Simulation summary

Crystal & Space group & System & Functional & Remark & Result \\
\hline
Bi2Al2As3Br3 & - & sheet & LDA & doubtful & electron affinity 4.28 eV \\
ScYO$_{3}$ (010) surface & P2$_{1}$/m, #11 & thickness t = 7.5 Å & WC & - & surface electron affinity 1.48 eV \\